## delafossite LuAgO₂ (R3̄m, No. 166)
HSE06 results
formation energy: -2.3 eV per atom

## CdAsF₇ (Pmma, No. 51), spin-restricted
r²SCAN results
formation energy: -2.3 eV per atom

## BaB8C (P4/mmm)
PBE results
formation energy: -0.2 eV per atom

## Ag₃PdY₄ (Im3̄m, No. 229)
r²SCAN results
formation energy: -0.5 eV per atom

## Nb₂AcKO₇ (Cc, No. 9)
r²SCAN results
formation energy: -3.1 eV per atom

## Na₂SO₃ (P3̄, No. 147)
r²SCAN results
formation energy: -1.8 eV per atom
measured: formation enthalpy -263.1 kcal/mol (298 K)

## PdHf₂H₂ (I4/mmm, No. 139)
r²SCAN results
formation energy: -0.6 eV per atom

## Cs2MnS2 (Ibam)
r²SCAN results
formation energy: -1.3 eV per atom

## Mg₃Cu₂S₄ (P4̄3m, No. 215)
r²SCAN results
formation energy: -1.1 eV per atom

## PbIn2Te4 (I-4)
r²SCAN results
formation energy: -0.4 eV per atom

## InNb₂C MAX phase
PBE results
formation energy: -0.5 eV per atom

## MnIrGa (I-4m2)
r²SCAN results
formation energy: -0.4 eV per atom

## CdPb3F8 (Pm-3m)
PBE results
formation energy: -2.3 eV per atom

## ReV₂O₆Cl₂ (P3̄m1, No. 164)
r²SCAN+rVV10 results
formation energy: -2.1 eV per atom

## PtMoGe (Pnma, No. 62)
r²SCAN results
formation energy: -0.2 eV per atom

## Pb₂Sr₃O₇ (Cmc2₁, No. 36)
r²SCAN results
formation energy: -2.1 eV per atom

## Ta₂OTe₄Br₁₀ (P1̄, No. 2)
r²SCAN+D4 results
formation energy: -0.9 eV per atom

## Cu₃Cs₃Sb₂ (C2/m, No. 12)
HSEsol results
formation energy: -0.2 eV per atom

## WSi₃C₄ (P3m1, No. 156)
PET-OMAD-S (machine-learned potential) results
formation energy: 0.0 eV per atom

## CoCu2Ga4 (P4/mmm)
LDA results
formation energy: -0.1 eV per atom

## Ba2Eu2ON2 (I4/mmm)
r²SCAN+rVV10 results
formation energy: -1.1 eV per atom

## AlB₂N₂P (I4̄m2, No. 119)
revTPSS results
formation energy: -0.6 eV per atom

## BiCdCs₄P (R3m, No. 160)
PBE results
formation energy: -0.4 eV per atom

## FeLiRb₂O₄ (C2, No. 5)
PBE results
formation energy: -1.5 eV per atom